DFT results

At the optB88-vdW level, CoNiO₃ (R3̄) shows a net moment of 1.01 μB/formula unit.
At the DFT (r2SCAN) level, Sr₂ScO₃ (Immm) shows a net moment of 0.00 μB/formula unit.
At the r2SCAN+rVV10 level, KTaSe₃ (P6₃/mmc) shows a net moment of 0.00 μB/formula unit.
At the DFT (r2SCAN) level, GdMgOsH₆ (F4̄3m) (remark: the magnetic order is undecided) shows a net moment of 0.00 μB/formula unit.
At the vdW-DF2 level, HfAu₂ (I4/mmm) shows a net moment of 0.00 μB/formula unit.
At the hybrid DFT (HSE06) level, MgBe₂Te₃ (Cc) shows a net moment of 0.00 μB/formula unit.
According to DFT (r2SCAN), Mo₅B₆ (Cmmm) has a net moment of 0.00 μB/formula unit.
According to DFT (r2SCAN), RbBa₄Sb₃O (I4/mcm) has a net moment of 0.00 μB/formula unit.
According to r2SCAN+rVV10, Ag₂CdSnTe₄ (I4̄) has a net moment of 0.00 μB/formula unit.
At the vdW-DF3-opt2 level, PtTe (R3̄m) shows a net moment of 0.00 μB/formula unit.
At the DFT (r2SCAN) level, TaNb₂O₆ (P2₁/c) shows a net moment of 0.00 μB/formula unit.
According to hybrid DFT (HSE06), Hf4TiV (Amm2) (remark: another spin order may be lower) has a net moment of 3.70 μB/formula unit.